Computed values

With r²SCAN+rVV10, we obtain for CsPaI<sub>6</sub> (R-3m) a mean atoms-in-molecules (AIM) basin volume for Cs of 42.3 Å³, a mean atoms-in-molecules (AIM) basin volume for Pa of 20.7 Å³ and a mean atoms-in-molecules (AIM) basin volume for I of 52.4 Å³.

Calculations on LiCaBO<sub>3</sub> (Pbca) with r2SCAN meta-GGA yield a mean atoms-in-molecules (AIM) basin volume for Li of 3.0 Å³, a mean atoms-in-molecules (AIM) basin volume for Ca of 11.6 Å³, a mean atoms-in-molecules (AIM) basin volume for B of 1.6 Å³ and a mean atoms-in-molecules (AIM) basin volume for O of 15.2 Å³.

Calculations on 4H-ZnSe with r2SCAN meta-GGA yield a mean atoms-in-molecules (AIM) basin volume for Zn of 14.6 Å³ and a mean atoms-in-molecules (AIM) basin volume for Se of 30.9 Å³.

Calculations on Ti<sub>2</sub>Co<sub>2</sub>Ga (P4/mbm) with r2SCAN meta-GGA yield a mean atoms-in-molecules (AIM) basin volume for Ti of 9.8 Å³, a mean atoms-in-molecules (AIM) basin volume for Co of 15.5 Å³ and a mean atoms-in-molecules (AIM) basin volume for Ga of 17.1 Å³.

With r2SCAN meta-GGA, we obtain for BaNiZn2Ga (P4/mmm) a mean atoms-in-molecules (AIM) basin volume for Ba of 26.5 Å³, a mean atoms-in-molecules (AIM) basin volume for Ni of 16.1 Å³, a mean atoms-in-molecules (AIM) basin volume for Zn of 20.1 Å³ and a mean atoms-in-molecules (AIM) basin volume for Ga of 21.9 Å³.

With r2SCAN meta-GGA, we obtain for Fe6GaB2 (Immm) a mean atoms-in-molecules (AIM) basin volume for Fe of 10.7 Å³, a mean atoms-in-molecules (AIM) basin volume for Ga of 12.6 Å³ and a mean atoms-in-molecules (AIM) basin volume for B of 8.3 Å³.

Calculations on CsPrHgSe<sub>3</sub> (Cmcm) with r²SCAN+rVV10 yield a mean atoms-in-molecules (AIM) basin volume for Cs of 37.9 Å³, a mean atoms-in-molecules (AIM) basin volume for Pr of 20.4 Å³, a mean atoms-in-molecules (AIM) basin volume for Hg of 24.8 Å³ and a mean atoms-in-molecules (AIM) basin volume for Se of 37.3 Å³.

With r2SCAN meta-GGA, we obtain for TiPd<sub>3</sub>Cu (Cmcm) a mean atoms-in-molecules (AIM) basin volume for Ti of 9.3 Å³, a mean atoms-in-molecules (AIM) basin volume for Pd of 16.6 Å³ and a mean atoms-in-molecules (AIM) basin volume for Cu of 12.0 Å³.

Calculations on Sc3As2Se (Immm) with r2SCAN meta-GGA yield a mean atoms-in-molecules (AIM) basin volume for Sc of 11.2 Å³, a mean atoms-in-molecules (AIM) basin volume for As of 30.1 Å³ and a mean atoms-in-molecules (AIM) basin volume for Se of 29.2 Å³.

With r2SCAN meta-GGA, we obtain for Zr<sub>5</sub>AlSn<sub>2</sub> (I4/mcm) a mean atoms-in-molecules (AIM) basin volume for Zr of 18.3 Å³, a mean atoms-in-molecules (AIM) basin volume for Al of 22.5 Å³ and a mean atoms-in-molecules (AIM) basin volume for Sn of 30.4 Å³.

With r²SCAN+rVV10, we obtain for W3MoS8 (P-6m2) a mean atoms-in-molecules (AIM) basin volume for W of 12.7 Å³, a mean atoms-in-molecules (AIM) basin volume for Mo of 12.4 Å³ and a mean atoms-in-molecules (AIM) basin volume for S of 20.9 Å³.

Calculations on Rh<sub>2</sub>AuAl<sub>8</sub> (C2/m) with r2SCAN meta-GGA yield a mean atoms-in-molecules (AIM) basin volume for Rh of 33.3 Å³ and a mean atoms-in-molecules (AIM) basin volume for Au of 30.0 Å³.